Calculated properties

CaLaInSn (F-43m), neutral Ca-on-Sn antisite, 32-atom cell / HSE06 hybrid DFT / mean density of states in a window of roughly ±0.4 eV centred on EF 0.535 states/eV per atom
Cr3Si-type PtV3, substitutional tantalum impurity at the vanadium site, substitution level 1/24 / HSE06 hybrid DFT / mean density of states in a window of roughly ±0.4 eV centred on EF 0.776 states/eV per atom
Pt5SSe4Te5 (P3m1), +1% biaxial strain in the (0001) plane / HSE12 / mean density of states in a window of roughly ±0.4 eV centred on EF 0.278 states/eV per atom
C15 Fe2Zr (Fd-3m, no. 227), neutral iron vacancy, simulation box of 24 atoms / DFT (PBEsol) / mean density of states in a window of roughly ±0.4 eV centred on EF 1.018 states/eV per atom / degree of spin polarisation around EF -13.60 % / net spin magnetization integrated over the cell 19.85 μ_B / largest atomic spin magnetic moment 1.681 μ_B
intermetallic Au7CuSn8 (P-3m1, no. 164), neutral gold on the tin site (site 3 of 4), simulation box of 48 atoms / DFT (PBEsol) / mean density of states in a window of roughly ±0.4 eV centred on EF 0.342 states/eV per atom
delta-AuSn (P63/mmc), Ti substituting for Sn, 25% Ti / r2SCAN meta-GGA / mean density of states in a window of roughly ±0.4 eV centred on EF 0.527 states/eV per atom
intermetallic SrHfIr2Al (I-4m2, no. 119), substitutional zirconium impurity at the hafnium site, substitution level 1/5 / HSE06 hybrid DFT / mean density of states in a window of roughly ±0.4 eV centred on EF 0.418 states/eV per atom
intermetallic Ir3PtCu4 (C2/m, no. 12), substitutional gold impurity at the copper site (next to 6 Cu and 6 Ir), substitution level 1/16 / HSE06 hybrid DFT / mean density of states in a window of roughly ±0.4 eV centred on EF 0.756 states/eV per atom